Computed values

Crystal  Space group  Method  Remark  Result
NbWS4  P2/m, #10  rVV10  -  volume of the unit cell 114.7 Å³; number of formula units Z 1
SrThRh2  Pmmn, #59  r2SCAN  -  volume of the unit cell 198.4 Å³; number of atoms in the cell 8
Cu2HgGeS2Te2  C2, #5  vdW-DF2  -  volume of the unit cell 440.3 Å³; number of formula units Z 2
SnZrSi2O8  Pmmm, #47  r2SCAN  -  volume of the unit cell 124.0 Å³; number of atoms in the cell 12
SrMoAsO6  P312, #149  r2SCAN+U  -  volume of the unit cell 120.6 Å³; number of formula units Z 1
ScInBN3  P-3m1, #164  r2SCAN  -  volume of the unit cell 153.7 Å³; number of atoms in the cell 12
Sn2SbVO6  Amm2  r2SCAN  -  volume of the unit cell (20 atoms) 337.6 Å³
Bi4PtBr4  C2/m, #12  r2SCAN+D4  -  volume of the unit cell 553.5 Å³; number of formula units Z 2
HfZrTa4Mo2C6  Pm  HSE06  -  volume of the unit cell 172.1 Å³; number of atoms in the cell 14; volume per atom 12.29 Å³
Cs4RhO4  I4/m, #87  PBEsol  not the ground state  volume of the unit cell (Z = 2) 429.5 Å³
Li2Cu2TiS4  I-42m, #121  r2SCAN  -  volume of the unit cell 341.0 Å³; number of atoms in the cell 18
BiO2  C2/c, #15  r2SCAN+rVV10  -  volume of the unit cell (24 atoms) 335.8 Å³; volume per atom 13.99 Å³
HoNi3B2  P6/mmm, #191  r2SCAN  not the ground state  volume of the unit cell 65.83 Å³; number of atoms in the cell 6
La2PtO2  I4/mmm, #139  SevenNet-l3i5 (machine-learned potential)  -  volume of the unit cell 201.2 Å³; number of formula units Z 2
CdMnTe2  Cm  PBE  -  volume of the unit cell (8 atoms) 271.3 Å³
TlF3  R-3c, #167  MACE-MPA-0 (machine-learned potential)  -  volume of the unit cell (hexagonal axes) 420.4 Å³; number of atoms in the cell 24
Cs2KCoF6  Fm-3m  r2SCAN+U  -  volume of the unit cell (Z = 4) 729.2 Å³; volume per atom 18.23 Å³
Co2AlSiGe2  P-4m2, #115  vdW-DF3-opt2  -  volume of the unit cell (Z = 1) 84.71 Å³
SrTiO3  P4mm, #99  MACE-MPA-0 (machine-learned potential)  -  volume of the unit cell 61.73 Å³; number of atoms in the cell 5
HfNb2C3  P-3m1  AM05  -  volume of the unit cell (6 atoms) 68.60 Å³
Sc2H2FBr3  P3m1, #156  HSE06+D3  -  volume of the unit cell (Z = 1) 138.5 Å³; volume per atom 17.31 Å³
RbLiMgSe2  I-4m2, #119  SCAN0  -  volume of the unit cell (Z = 2) 257.7 Å³; volume per atom 25.77 Å³
tetragonal HfO2  -  PBE  -  volume of the unit cell 66.25 Å³; number of formula units Z 2; volume per atom 11.04 Å³
Na3AuTe  P4/nmm, #129  r2SCAN+rVV10  -  volume of the unit cell (Z = 2) 272.5 Å³